DFT results

Q: What does r2SCAN shifted to the HSE06 gap give for O5Ta2 [C2]?
A: The zero-frequency electronic refractive index is 2.28, the ε∞ is 5.19, the RI at 589 nm is 2.34, the birefringence in the long-wavelength limit is 0.266, the double refraction for 589 nm light is 0.288 and the Abbe number (νd) is 28.
When O5Ta2 (phase not stated) is measured, the refractive index is 2.28 (at 400 nm) and the electronic permittivity is 4.84 (refractive index squared).